r²SCAN+rVV10 run on Ho2SnI2 (space group R-3m) (remark: 4f moments left out) finished: total magnetic moment per formula unit = 0.00 μB
DFT-r2SCAN run on orthorhombic GaCuY (space group Pnma) finished: total spin moment = 0.00 μB per formula unit
optB86b-vdW run on tetragonal PbSrSb2 (space group P4/mmm) finished: net moment = 0.00 μB/formula unit
DFT (LDA) run on stannite-type SnFeCu2Se4 (remark: other calculations of this phase find no net moment) finished: net magnetic moment = 3.54 μB/formula unit
r²SCAN+U run on orthorhombic W2ZnO6 (space group Pmn21) finished: magnetic moment = 0.00 μB per formula unit
r²SCAN+U run on cubic UMnSr2O6 (space group Fm-3m) finished: net moment = 5.0 μB/formula unit
DFT-r2SCAN run on La2MgO4 (space group P42/ncm) finished: total spin moment per formula unit = 0.00 μB
r²SCAN+U run on rhombohedral CrFe3Zn2O8 (space group R-3m) finished: total magnetic moment per formula unit = 12.00 μB
DFT-r2SCAN run on orthorhombic VI2 (space group Pbcn) finished: magnetic moment = 3.0 μB per formula unit
r²SCAN+U run on BiNi2BP2O10 (space group P21/m) finished: net moment = 0.00 μB/formula unit
DFT-PBEsol run on tetragonal ZrSiSe (space group P4/nmm) finished: net moment = 0.00 μB/formula unit
DFT-r2SCAN run on cubic VS2 (space group Pa-3) (remark: another spin order may be lower) finished: total magnetic moment = 3.0 μB per formula unit
DFT-PBEsol run on hexagonal MnBC (space group P-6m2) (remark: another spin order may be lower) finished: magnetic moment = 3.51 μB per formula unit
r²SCAN+rVV10 run on monoclinic UPa2Rb3As6 (space group C2/m) finished: net magnetic moment = 1.00 μB/formula unit
r²SCAN+U run on AgCuZnF6 (space group C2/c) finished: magnetic moment = 0.00 μB/formula unit
r²SCAN+U run on C2/c FeSiO3 clinopyroxene finished: total spin moment = 0.00 μB/formula unit
DFT-r2SCAN run on chalcopyrite AgTlS2 finished: total spin moment = 0.00 μB/formula unit
DFT-r2SCAN run on monoclinic Ti3Ba2O8 (space group C2/m) finished: total magnetic moment per formula unit = 0.00 Bohr magnetons
r²SCAN+rVV10 run on orthorhombic MgBa4Si2N6 (space group Fddd) finished: total magnetic moment = 0.00 μB/formula unit
r²SCAN+U run on perovskite CdVO3 (space group Pnma) finished: total magnetic moment per formula unit = 0.00 μB
DFT-r2SCAN run on rhombohedral MoTiC2 (space group R-3m) finished: magnetic moment = 0.00 μB per formula unit
DFT-r2SCAN run on orthorhombic CrYbB4 (space group Cmmm) (remark: the magnetic order is undecided) finished: magnetic moment = 0.00 μB/formula unit
DFT-PBEsol run on orthorhombic Al5Re3Sm4 (space group C2221) (remark: 4f moments left out) finished: net magnetic moment = 0.00 μB per formula unit
DFT-r2SCAN run on orthorhombic Mn2LaNTe2 (space group Imm2) finished: total magnetic moment per formula unit = 0.00 Bohr magnetons